Computed values

## La2Y5Hf6N15 (C2/m)
r²SCAN results
volume of the unit cell (56 atoms): 771.7 Å³
volume per atom: 13.78 Å³

## Ti2PbSrO6 (Cmcm)
GGA-PBE results
unit-cell volume: 493.8 Å³
number of formula units Z: 4
volume per atom: 12.34 Å³

## Be5CP2 (I-4m2)
r2SCAN+rVV10 results
unit cell volume: 168.3 Å³
number of formula units Z: 2

## Ni2Pt2MoTi (Cm)
MACE-MPA-0 (machine-learned potential) results
unit cell volume: 168.0 Å³
number of atoms in the cell: 12
volume per atom: 14.00 Å³

## Th2BiLa2O3NTe (Pm)
HSE results
unit-cell volume (Z = 2): 439.2 Å³

## La3PdAu2 (Cmmm)
r²SCAN results
volume of the unit cell (Z = 4): 627.8 Å³

## Cd2Zn6S7Se (P3m1)
Stillinger-Weber (force field) results
unit-cell volume: 341.1 Å³
number of formula units Z: 1
volume per atom: 21.32 Å³

## AuTlS (Cmcm)
r2SCAN+rVV10 results
cell volume: 312.4 Å³
number of atoms in the cell: 12
volume per atom: 26.03 Å³

## NiLa2Ba2As4 (P2_1/c)
r²SCAN results
unit cell volume: 2140 Å³
number of formula units Z: 8

## In3BNP3 (Cm)
r²SCAN results
unit cell volume (Z = 2): 300.9 Å³
volume per atom: 18.80 Å³

## AlMo2Nb2 (R-3m)
r²SCAN results
unit cell volume (hexagonal axes, 15 atoms): 248.4 Å³
volume per atom: 16.56 Å³

## 1T-TiSe2 (P-3m1)
PBE+D3(BJ) results
cell volume (3 atoms): 61.36 Å³

## YLuV2Se8 (I-4)
r²SCAN results
volume of the conventional unit cell: 594.3 Å³
number of formula units Z: 2
volume per atom: 24.76 Å³

## InAl2Ga3N6 (P31m)
rev-vdW-DF2 results
volume of the unit cell: 143.7 Å³
number of atoms in the cell: 12

## HfCsF5 (C2/m)
r²SCAN results
cell volume: 255.6 Å³
number of formula units Z: 2
volume per atom: 18.26 Å³

## RuCa2H6 (Fm-3m)
SevenNet-0 (machine-learned potential) results
volume of the unit cell (36 atoms): 379.4 Å³